{"compound": "AuIn5Se8", "space_group": "P-42m", "method": "r²SCAN+rVV10", "volume of the conventional unit cell (Z = 1) [Å³]": 391.4}
{"compound": "rock-salt tin monoselenide", "space_group": "Fm-3m", "method": "DFT (PBE)", "volume of the conventional unit cell [Å³]": 221.8, "number of atoms in the cell": 8}
{"compound": "KNa2AuO2", "space_group": "Pnnm", "method": "r2SCAN meta-GGA", "volume of the conventional unit cell (Z = 2) [Å³]": 214.4, "volume per atom [Å³]": 17.87}
{"compound": "1T-tin diselenide", "method": "MACE-MPA-0+D3(BJ) (machine-learned potential)", "volume of the conventional unit cell (3 atoms) [Å³]": 77.29}
{"compound": "L12 CrNi3", "space_group": "Pm-3m", "method": "SCAN+rVV10", "volume of the conventional unit cell [Å³]": 43.04, "number of atoms in the cell": 4}
{"compound": "potassium hexafluorotantalate", "space_group": "Fm-3m", "method": "TM", "volume of the conventional unit cell (32 atoms) [Å³]": 743.2}
{"compound": "YAgTe2", "space_group": "P-42_1m", "method": "PET-OMat-S (machine-learned potential)", "volume of the conventional unit cell [Å³]": 239.1, "number of formula units Z": 2}
{"compound": "ordered Mg0.5Cd0.5O", "space_group": "P4/mmm", "method": "DFT (PBE)", "volume of the conventional unit cell [Å³]": 48.10, "number of atoms in the cell": 4}
{"compound": "V2MoGe2", "space_group": "P4/mbm", "method": "SevenNet-l3i5 (machine-learned potential)", "remark": "doubtful: it relaxed to a cell whose proportions differ from the given one's by over 8%", "volume of the conventional unit cell [Å³]": 147.5, "number of formula units Z": 2}
{"compound": "Mg2Al2S3Te2", "space_group": "P-3m1", "method": "PET-MAD-S 1.6+D3(BJ) (machine-learned potential)", "volume of the conventional unit cell [Å³]": 213.8, "number of atoms in the cell": 9, "volume per atom [Å³]": 23.76}
{"compound": "BeSn2HgSe4", "space_group": "P2/m", "method": "PET-OMat-S (machine-learned potential)", "volume of the conventional unit cell [Å³]": 193.3, "number of formula units Z": 1}
{"compound": "Ge2STe", "space_group": "Cm", "method": "PET-OMat-S (machine-learned potential)", "volume of the conventional unit cell [Å³]": 199.9, "number of formula units Z": 2}
{"compound": "In4NP2As", "space_group": "P3m1", "method": "GFN1-xTB (tight binding)", "volume of the conventional unit cell (Z = 1) [Å³]": 195.9}
{"compound": "Hf2TaC3", "space_group": "C2/m", "method": "DFT (PBEsol)", "volume of the conventional unit cell [Å³]": 283.2, "number of atoms in the cell": 24, "volume per atom [Å³]": 11.80}
{"compound": "CdZnSe2", "space_group": "P3m1", "method": "SevenNet-l3i5+D3(BJ) (machine-learned potential)", "volume of the conventional unit cell [Å³]": 102.8, "number of formula units Z": 1}
{"compound": "TaNi2Si2", "space_group": "I4/mmm", "method": "r2SCAN meta-GGA", "volume of the conventional unit cell (Z = 2) [Å³]": 126.6}